{"formula": "NaI3O8", "sg": "P-4, No. 81", "xc": "SevenNet-0 (machine-learned potential)", "cell volume V [Å³]": 416.2, "number of formula units Z": 2, "volume per atom [Å³]": 17.34}
{"formula": "LiAgGeF6", "sg": "P-31c, No. 163", "xc": "DFT-HSE06", "cell volume V [Å³]": 243.7, "number of formula units Z": 2}
{"formula": "ThPtIn", "sg": "P-62m", "xc": "DFT-r2SCAN", "cell volume V (9 atoms) [Å³]": 209.5}
{"formula": "Ag3PSe4", "sg": "Pmn21, No. 31", "xc": "DFT-r2SCAN", "cell volume V [Å³]": 390.1, "number of formula units Z": 2}
{"formula": "CdZn3Se3Te", "sg": "Pmm2, No. 25", "xc": "HISS+SOC", "cell volume V [Å³]": 203.9, "number of atoms in the cell": 8}
{"formula": "RuNiPtAl", "sg": "F-43m, No. 216", "xc": "DFT-PBEsol", "cell volume V (16 atoms) [Å³]": 213.2, "volume per atom [Å³]": 13.32}
{"formula": "CuHg2GaSe4", "sg": "I-42m, No. 121", "xc": "PET-OMAD-S (machine-learned potential)", "cell volume V [Å³]": 398.5, "number of formula units Z": 2}
{"formula": "Sr8CaMg2", "sg": "C2/m, No. 12", "xc": "DFT-r2SCAN", "cell volume V (Z = 2) [Å³]": 1058}
{"formula": "Cd2MgS2Se", "sg": "P3m1, No. 156", "xc": "PET-OMat-S (machine-learned potential)", "cell volume V (Z = 1) [Å³]": 158.0}
{"formula": "Sr2CuWO6", "sg": "I4/m, No. 87", "xc": "DFT-r2SCAN", "cell volume V [Å³]": 248.4, "number of atoms in the cell": 20}
{"formula": "BaSrOTe", "sg": "P4/mmm, No. 123", "xc": "DFT-PBE", "cell volume V (4 atoms) [Å³]": 128.1}
{"formula": "TiV3O6", "sg": "R3, No. 146", "xc": "DFT-r2SCAN", "cell volume V (hexagonal axes) [Å³]": 307.0, "number of formula units Z": 3}
{"formula": "Y6Cu4AgAu", "sg": "I4/mmm, No. 139", "xc": "DFT-HSE06", "cell volume V [Å³]": 530.8, "number of formula units Z": 2}
{"formula": "Si3C2Sn", "sg": "P3m1, No. 156", "xc": "SevenNet-0 (machine-learned potential)", "cell volume V (6 atoms) [Å³]": 93.46, "volume per atom [Å³]": 15.58}
{"formula": "LaYCu4O8", "sg": "I-4, No. 82", "xc": "DFT-r2SCAN", "cell volume V [Å³]": 320.6, "number of formula units Z": 2}
{"formula": "Ca3PBi", "sg": "P-6m2, No. 187", "xc": "DFT-r2SCAN", "cell volume V (5 atoms) [Å³]": 182.4, "volume per atom [Å³]": 36.47}
{"formula": "KLiS", "sg": "P63/mmc, No. 194", "xc": "DFT-PBE", "cell volume V [Å³]": 139.5, "number of formula units Z": 2}
{"formula": "Ba2InO4", "sg": "I4/mmm, No. 139", "xc": "AM05", "cell volume V [Å³]": 239.1, "number of atoms in the cell": 14, "volume per atom [Å³]": 17.08}
{"formula": "HfCu3S4", "sg": "P-43m, No. 215", "xc": "DFT-PBEsol", "cell volume V (8 atoms) [Å³]": 162.5}
{"formula": "Al", "xc": "DFT (LDA)", "cell volume V [Å³]": 63.02, "number of atoms in the cell": 4}
{"formula": "Ag3Sb", "sg": "Pmm2", "xc": "optB88-vdW", "cell volume V [Å³]": 83.24, "number of formula units Z": 1, "volume per atom [Å³]": 20.81}
{"formula": "ThCu2P2", "sg": "P-3m1, No. 164", "xc": "DFT-HSE06", "cell volume V [Å³]": 91.20, "number of formula units Z": 1}
{"formula": "Ca2SrTi2O7", "sg": "I4/mmm", "xc": "BEEF-vdW", "cell volume V (Z = 2) [Å³]": 304.4, "volume per atom [Å³]": 12.69}
{"formula": "TaCo6Ti5", "sg": "Cmmm, No. 65", "xc": "DFT-PBEsol", "cell volume V (24 atoms) [Å³]": 308.7}